{"formula": "Ga₃Al₂P₂Sb₃", "sg": "No. 160", "xc": "PBEsol", "unit cell volume (hexagonal axes) [Å³]": 752.4, "number of formula units Z": 3}
{"formula": "MnFe₃Al₈", "sg": "No. 136", "xc": "PBEsol", "unit cell volume (Z = 4) [Å³]": 604.8, "volume per atom [Å³]": 12.60}
{"formula": "CaPbF₄", "sg": "No. 123", "xc": "LDA", "unit cell volume (6 atoms) [Å³]": 86.43, "volume per atom [Å³]": 14.40}
{"formula": "ScAl₂", "sg": "No. 194", "xc": "HSE06", "unit cell volume [Å³]": 216.7, "number of atoms in the cell": 12}
{"formula": "Ag2AlGaTe4", "sg": "I-4", "xc": "PBEsol", "unit cell volume [Å³]": 481.6, "number of formula units Z": 2}
{"formula": "Ga4Se3S", "sg": "P3m1", "xc": "PBE+D3(BJ)", "unit cell volume (8 atoms) [Å³]": 190.8}
{"formula": "CSbO3", "sg": "R-3m", "xc": "LDA", "unit cell volume (hexagonal axes, 30 atoms) [Å³]": 363.9, "volume per atom [Å³]": 12.13}
{"formula": "BaNiAlSi₂", "sg": "No. 62", "xc": "r2SCAN", "unit cell volume [Å³]": 414.6, "number of atoms in the cell": 20}
{"formula": "FePd₃Ni₄", "sg": "No. 139", "xc": "PBEsol", "unit cell volume (Z = 2) [Å³]": 195.2}
{"formula": "Al₂GaNP₂", "sg": "No. 156", "xc": "RPBE", "unit cell volume [Å³]": 108.8, "number of formula units Z": 1, "volume per atom [Å³]": 18.14}
{"formula": "Pd₃In", "sg": "No. 221", "xc": "SevenNet-l3i5 (machine-learned potential)", "unit cell volume (Z = 1) [Å³]": 66.21}
{"formula": "Rb₃Ag₂Cl₇", "sg": "No. 139", "xc": "r²SCAN+rVV10", "unit cell volume (24 atoms) [Å³]": 662.4}